Calculated properties

linear response in r²SCAN gives Ni3Sn4 (C2/m) an EPC constant λ of 0.263.

DFT (r2SCAN) predicts that Ca2MgAl (P4/mmm) has a bare intraband plasma frequency ħω_p of 4.27 eV, a lowest of the three principal unscreened plasma energies of 3.43 eV, a lowest plasmon frequency of 10.91 eV, a quasi-static Q_LSPR (−ε_1/ε_2) at 633 nm of 0.03, a solar energy absorption of an opaque layer of 36 % and a light transmittance τ_v of a 10 nm layer of 25 %.

DFT (r2SCAN) gives Rb2InRhO4 (P-3m1) an electron eff. mass (ab plane) of 4.9 mₑ.

DFT (r2SCAN) predicts that Y6Ni2Cu (Immm) has an imaginary part of the interband dielectric function at 0.5 eV of 66, an imaginary part of the interband dielectric function at 0.75 eV of 49, an imaginary part of the interband dielectric function at 1 eV of 38, an imaginary part of the interband dielectric function at 1.25 eV of 29, an imaginary part of the interband dielectric function at 1.5 eV of 26 and an imaginary part of the interband dielectric function at 2 eV of 19.

r²SCAN+D3(BJ)+SOC gives Zr3S3Se2Te (P3m1) (-0.8% biaxial strain in the (0001) plane) a density of electronic states g(E) within roughly 0.2 eV on either side of the Fermi level of 0.177 states/eV per atom, a ΔE vs. the undeformed cell of 1.273 meV per atom and a mean in-plane stress σ_∥ (positive = tensile) of -1.010 GPa.

DFT (r2SCAN) gives Sc2Ag3Ga2 (Cmmm) a C44 of 26.6 GPa, a C55 of 84.4 GPa and a C66 of 38.3 GPa.

SevenNet-0 (machine-learned potential) predicts that NbVN2 (Pmm2) (+1% uniaxial strain along [010]) has an average volume per atom of 10 Å^3/atom.

hybrid DFT (HSE06) gives Na2MgP2O7 (R32) a theoretical band-gap energy of 6.2 eV.

DFT (r2SCAN) gives the Sc3O(10-10) surface (R-3c) (d_slab = 8.1 Å) a mean nearest-neighbor separation of 2.146 Å, a film thickness (nucleus to nucleus) of 6.800 Å and a minimum nearest-neighbour distance of 2.021 Å.

r²SCAN+rVV10 predicts that C22H24O16Pr2 (P-1) has a ΔH_f of -0.8 eV/atom.

HSEsol predicts that In4AlSb3As2 (Imm2) has a theoretical min. direct gap of 0.557 eV and a direction-averaged hole mass m_h (harmonic mean) of 0.093 mₑ.

DFT (r2SCAN) gives YNi3Ga2 (P6/mmm) a Fermi-level DOS projected onto Y 4d orbitals (per eV per Y atom) of 0.58, a Fermi-level DOS projected onto Ni 3d orbitals (per eV per Ni atom) of 0.44, a Fermi-level DOS projected onto Ga 4s orbitals (per eV per Ga atom) of 0.026 and a Fermi-level DOS projected onto Ga 4p orbitals (per eV per Ga atom) of 0.30.

r²SCAN + SOC predicts that BaAg2GeSe4 (I222) (remark: The undoped crystal's own electrons and holes change the coefficient by 10 μV/K or more up to 10¹⁸ per cm³ at 600 K and up to 10¹⁹ at 900 K, and the second set's often at heavier doping and lower temperature too. Those values hang on the gap, and on giving electrons and holes the same relaxation time. r2SCAN usually makes a gap too narrow. HSE06 gives these bands a gap of 0.93 eV) has an intrinsic σ/τ along c at 300 K of 0.00024 ×10¹⁸ per Ω m s, an intrinsic σ/τ along c at 600 K of 0.039 ×10¹⁸ per Ω m s and an intrinsic σ/τ along c at 900 K of 0.27 ×10¹⁸ per Ω m s.

r²SCANh gives K3Ta3O6(BO3)2 (P-62m) a high-frequency relative permittivity of 3.70, a lowest zone-centre optical mode frequency of 53 cm-1 and a max. Gamma-point phonon frequency (incl. LO/TO splitting) of 1435 cm-1.

r²SCAN+rVV10 with HSE06 band edges predicts that Cd vacancy in MgCd3S4 (P-43m) (in the growth that favours it most) (remark: further charges may be stable) has an E_f(q = +4, E_F = E_VBM) of 1.37 eV, an E_f(q = +3, E_F = E_VBM) of 1.39 eV, an E_f(q = +2, E_F = E_VBM) of 1.37 eV, an E_f(q = 0, E_F = E_VBM) of 2.96 eV, an E_f(q = -1, E_F = E_VBM) of 3.66 eV and an E_f(q = -2, E_F = E_VBM) of 5.19 eV.

DFT (r2SCAN) predicts that Hf3FeB7 (Cmcm) has an average volume per atom of 10 Å^3/atom.